Simulation summary

## Sn3RuSr (space group I4mm)
r²SCAN results
energy above the convex hull: 50 meV atom⁻¹
atomisation energy per atom: 3.94 eV/atom
Fermi-level density of states: 0.76 per eV per atom
Sommerfeld parameter γ from the bare DOS at EF: 8.90 mJ/(mol K²)
density ρ: 6.98 g/cc
heat of formation with spin-orbit effects included: -0.368 eV/atom

## ZnRhHfSc (1 1 0) surface (space group P4mm), 4.6 Å film
PBEsol+DMFT results
γel: 5.952 mJ/(mol K²)

## GaCrO3 (space group R-3), element: Ga
harmonic phonons (r²SCAN+U, with PBEsol+U's Born charges) results
ratio of upper to lower edge of the lowest phonon band gap (r2SCAN+U, 1 if no gap): 1.03
zero-point vibrational energy (ZPVE) calculated with r2SCAN+U: 75.7 meV atom⁻¹
vibrational entropy at 298 K (r2SCAN+U): 74.5 J/(mol K)
phonon heat capacity at 298 K in the harmonic approximation (r2SCAN+U): 90.0 J/(mol K)
r2SCAN+U gallium phonon band center: 235 1/cm
average Ga force constant from r2SCAN with a Hubbard U correction: 275 N/m

## GaCuTi4 (space group Cmmm)
r²SCAN results
energy above the convex hull: 51 meV atom⁻¹
atomisation energy per atom: 4.48 eV/atom
Fermi-level density of states: 0.83 per eV per atom
Sommerfeld parameter γ from the bare DOS at EF: 11.70 mJ/(mol K²)
density ρ: 5.68 g/cc

## Au2Ag3Cu (space group P-1)
r²SCAN results
energy above the convex hull: 52 meV atom⁻¹
atomisation energy per atom: 3.23 eV/atom
Fermi-level density of states: 0.26 per eV per atom
Sommerfeld parameter γ from the bare DOS at EF: 3.72 mJ/(mol K²)
density ρ: 13.13 g/cc
heat of formation with spin-orbit effects included: -0.011 eV/atom

## AlZrSc2C (space group P4/mmm)
r²SCAN results
energy above the convex hull: 12 meV atom⁻¹
atomisation energy per atom: 5.67 eV/atom
Fermi-level density of states: 0.38 per eV per atom
Sommerfeld parameter γ from the bare DOS at EF: 4.50 mJ/(mol K²)
density ρ: 4.02 g/cc

## RbBeCrTe3 (space group Cmcm)
r²SCAN+rVV10 results
energy above the convex hull: 14 meV atom⁻¹
atomisation energy per atom: 3.33 eV/atom
Fermi-level density of states: 0.14 per eV per atom
Sommerfeld parameter γ from the bare DOS at EF: 1.98 mJ/(mol K²)
density ρ: 5.11 g/cc
heat of formation with spin-orbit effects included: -0.665 eV/atom

## CaAlTeO6 (space group P-31c)
r²SCAN results
energy above the convex hull: 138 meV atom⁻¹
atomisation energy per atom: 4.89 eV/atom
Fermi-level density of states: 0.54 per eV per atom
Sommerfeld parameter γ from the bare DOS at EF: 11.52 mJ/(mol K²)
density ρ: 4.36 g/cc
heat of formation with spin-orbit effects included: -2.103 eV/atom

## Ti2Sr2As2OF2 (space group I4/mmm)
r²SCAN results
volume V at room temperature: 17.97 Å^3/atom
crystal density (300 K): 4.87 g/cc
static-lattice bulk modulus: 76 GPa
B(0 K): 74 GPa
B(300 K): 72 GPa
constant-pressure heat capacity at room temperature: 206.1 J/(mol K)

## Hf2TiRh4As4 (space group Pm)
r²SCAN results
energy above the convex hull: 87 meV atom⁻¹
atomisation energy per atom: 5.48 eV/atom
Fermi-level density of states: 0.70 per eV per atom
Sommerfeld parameter γ from the bare DOS at EF: 18.1 mJ/(mol K²)
density ρ: 10.03 g/cc
heat of formation with spin-orbit effects included: -0.873 eV/atom

## SiO2 (space group I-43m)
r²SCAN results
isochoric molar heat capacity at 50 K: 6.9 J/(mol K)
isochoric molar heat capacity at 100 K: 16.2 J/(mol K)
isochoric molar heat capacity at 200 K: 32.7 J/(mol K)
isochoric molar heat capacity at 298 K: 44.1 J/(mol K)
isochoric molar heat capacity at 600 K: 62.1 J/(mol K)
isochoric molar heat capacity at 1000 K: 69.3 J/(mol K)
expt.: SiO2 (amorphous): heat capacity 44.4 J/(mol K)

## Co7W (space group P-6m2)
r²SCAN results
entropy of lattice vibrations at 50 K: 12.0 J/(mol K)
entropy of lattice vibrations at 100 K: 60.0 J/(mol K)
entropy of lattice vibrations at 200 K: 158.4 J/(mol K)
entropy of lattice vibrations at 298 K: 229.6 J/(mol K)
entropy of lattice vibrations at 600 K: 363.2 J/(mol K)
entropy of lattice vibrations at 1000 K: 464.0 J/(mol K)

## NbLi4KO5 (space group P-1)
r²SCAN results
entropy of lattice vibrations at 50 K: 10 J/(mol K)
entropy of lattice vibrations at 100 K: 41 J/(mol K)
entropy of lattice vibrations at 200 K: 116 J/(mol K)
entropy of lattice vibrations at 298 K: 187 J/(mol K)
entropy of lattice vibrations at 600 K: 349 J/(mol K)
entropy of lattice vibrations at 1000 K: 482 J/(mol K)

## rock-salt ZnO
r²SCAN, quasi-harmonic to first order, at constant pressure, with the electrons' part, if any results
heat capacity at constant pressure at room temperature (r2SCAN): 44.0 J/(mol K)
expt.: ZnO (wurtzite, P63mc): heat capacity 40.2 J/(mol K) (298 K)

## BiSrBaF2 (space group I4mm)
r²SCAN+rVV10 results
energy above the convex hull: 40 meV atom⁻¹
atomisation energy per atom: 4.67 eV/atom
Fermi-level density of states: 0.16 per eV per atom
Sommerfeld parameter γ from the bare DOS at EF: 1.90 mJ/(mol K²)
density ρ: 6.16 g/cc
heat of formation with spin-orbit effects included: -2.985 eV/atom

## YCuO3 (space group Pnma)
r²SCAN results
entropy of lattice vibrations at 50 K: 4.5 J/(mol K)
entropy of lattice vibrations at 100 K: 20.5 J/(mol K)
entropy of lattice vibrations at 200 K: 59.0 J/(mol K)
entropy of lattice vibrations at 298 K: 94.0 J/(mol K)
entropy of lattice vibrations at 600 K: 169.5 J/(mol K)
entropy of lattice vibrations at 1000 K: 230.5 J/(mol K)